First-principles data

Within PET-OMat-S (machine-learned potential), a neutral Au monovacancy in Al4AuLa2Pt3 [P-4m2] (40-atom cell, from the pure elements) is found to have a formation energy of 1.2 eV. the InP–Mg0.375Zn0.625Se heterointerface, coherently strained to (110)-oriented InP was studied in HSE06+SOC, where its hole barrier from the first layer into the second equals 0.721 eV, its theoretical first layer's gap equals 1.384 eV and its theoretical second layer's gap equals 2.422 eV. Within r2SCAN+U, NiPtF6 [P-31c] is found to have a sizes of spin moments (with spin-orbit coupling, Ni) of 1.74 μB and a net spin moment (with spin-orbit coupling) of 1.99 μB per formula unit. Ba2Sb4Sr3 [P21/c] was studied in r2SCAN+rVV10, where its bulk modulus equals 35 GPa. O5PbTi2 [Pmmn] was studied in r2SCAN, where its mean phonon frequency (Pb) equals 69 cm-1, its mean phonon frequency (Ti) equals 348 cm-1 and its mean phonon frequency (O) equals 407 cm-1. FeRhSb2Ti2 (10-11) [R3m] (Sb termination above Ti and Fe and, on the other side, Rh termination above Ti) was studied in r2SCAN, where its mean surface energy equals 1.81 J/m² and its mean tensile surface stress averaged over directions equals 1.4 N/m. Within r2SCAN, Sr6CaHf(BO3)6 [R-3] is found to have an isochoric specific heat at 298 K of 0.497 J/(g K). Ir4Si5 [P-4c2] was studied in r2SCAN, where its energy above hull equals 35 meV/atom, its cohesive energy equals 6.44 eV/atom, its density equals 11.29 g/cm³ and its formation energy with spin-orbit coupling equals -0.658 eV/atom. Within r2SCAN, ordered TiPtGa0.5Al0.5 [P-6m2] is found to have a plasma frequency of 3.45 eV, a rms Fermi velocity of 4.17 ×10⁵ m/s, a resistivity times mean free path of 18.4 ×10⁻¹⁶ Ω m², a lowest plasma frequency of 3.06 eV, a highest plasma frequency of 3.63 eV and a resistivity times mean free path along best axis of 17.2 ×10⁻¹⁶ Ω m². AlBS4Zn [I-4] was studied in r2SCAN, where its elastic constant (C16) equals -0.8 GPa. Within r2SCAN, AuO4Sr2 [I4/mmm] (on the lattice of Sr2CuO4) is found to have a density of states within about 0.2 eV of the Fermi level of 0.084 states/eV per atom. Within r2SCAN+rVV10 with HSE06 band edges, Pnma Sb2S3(100) on I-42d MgGeP2(001) is found to have a valence offset (film less substrate) of -0.240 eV and a conduction offset (film less substrate) of -0.540 eV.